Calculated properties

double perovskite TiCoLa2O6 was studied in r2SCAN+U, where its vibrational Helmholtz energy A_vib at 50 K equals 57 meV/atom, its vibrational Helmholtz energy A_vib at 100 K equals 56 meV/atom, its vibrational Helmholtz energy A_vib at 200 K equals 45 meV/atom, its vibrational Helmholtz energy A_vib at 298 K equals 27 meV/atom, its vibrational Helmholtz energy A_vib at 600 K equals -68 meV/atom and its vibrational Helmholtz energy A_vib at 1000 K equals -251 meV/atom.

potassium cobalt selenide (KCo2Se2) [I4/mmm] was studied in r2SCAN, where its vibrational Helmholtz energy A_vib at 50 K equals 26 meV/atom, its vibrational Helmholtz energy A_vib at 100 K equals 22 meV/atom, its vibrational Helmholtz energy A_vib at 200 K equals 0.0 meV/atom, its vibrational Helmholtz energy A_vib at 298 K equals -33 meV/atom, its vibrational Helmholtz energy A_vib at 600 K equals -178 meV/atom and its vibrational Helmholtz energy A_vib at 1000 K equals -429 meV/atom.

Within r2SCAN, Al2MoO6 [P42/mnm] is found to have a vibrational Helmholtz energy A_vib at 50 K of 83 meV/atom, a vibrational Helmholtz energy A_vib at 100 K of 82 meV/atom, a vibrational Helmholtz energy A_vib at 200 K of 78 meV/atom, a vibrational Helmholtz energy A_vib at 298 K of 67 meV/atom, a vibrational Helmholtz energy A_vib at 600 K of 1 meV/atom and a vibrational Helmholtz energy A_vib at 1000 K of -139 meV/atom.

rhodium triphosphide [Im-3] was studied in r2SCAN, where its vibrational Helmholtz energy A_vib at 50 K equals 58 meV/atom, its vibrational Helmholtz energy A_vib at 100 K equals 57 meV/atom, its vibrational Helmholtz energy A_vib at 200 K equals 50 meV/atom, its vibrational Helmholtz energy A_vib at 298 K equals 34 meV/atom, its vibrational Helmholtz energy A_vib at 600 K equals -52 meV/atom and its vibrational Helmholtz energy A_vib at 1000 K equals -222 meV/atom.

Within r2SCAN, zinc manganese sulfide (Zn3MnS4) [P3m1] is found to have a vibrational Helmholtz energy A_vib at 50 K of 39 meV/atom, a vibrational Helmholtz energy A_vib at 100 K of 35 meV/atom, a vibrational Helmholtz energy A_vib at 200 K of 19 meV/atom, a vibrational Helmholtz energy A_vib at 298 K of -7 meV/atom, a vibrational Helmholtz energy A_vib at 600 K of -129 meV/atom and a vibrational Helmholtz energy A_vib at 1000 K of -349 meV/atom.

Within r2SCAN, Lu2Cu2O5 [Pna21] is found to have a vibrational Helmholtz energy A_vib at 50 K of 57 meV/atom, a vibrational Helmholtz energy A_vib at 100 K of 55 meV/atom, a vibrational Helmholtz energy A_vib at 200 K of 44 meV/atom, a vibrational Helmholtz energy A_vib at 298 K of 25 meV/atom, a vibrational Helmholtz energy A_vib at 600 K of -72 meV/atom and a vibrational Helmholtz energy A_vib at 1000 K of -257 meV/atom.

Within r2SCAN, NaSr3BiO6 [R-3c] is found to have a vibrational Helmholtz energy A_vib at 50 K of 49 meV/atom, a vibrational Helmholtz energy A_vib at 100 K of 47 meV/atom, a vibrational Helmholtz energy A_vib at 200 K of 34 meV/atom, a vibrational Helmholtz energy A_vib at 298 K of 12 meV/atom, a vibrational Helmholtz energy A_vib at 600 K of -95 meV/atom and a vibrational Helmholtz energy A_vib at 1000 K of -294 meV/atom.

Cs2HAsO4·2H2O [P21/c] was studied in r2SCAN, where its vibrational Helmholtz energy A_vib at 50 K equals 147 meV/atom, its vibrational Helmholtz energy A_vib at 100 K equals 144 meV/atom, its vibrational Helmholtz energy A_vib at 200 K equals 130 meV/atom, its vibrational Helmholtz energy A_vib at 298 K equals 110 meV/atom, its vibrational Helmholtz energy A_vib at 600 K equals 22 meV/atom and its vibrational Helmholtz energy A_vib at 1000 K equals -141 meV/atom.